DFT results

Formula  Symmetry  Theory  Mean distance from the Ag site to its 4 nearest neighbours [Å]
AgCd₂InSe₄  Cm  r2SCAN meta-GGA  2.646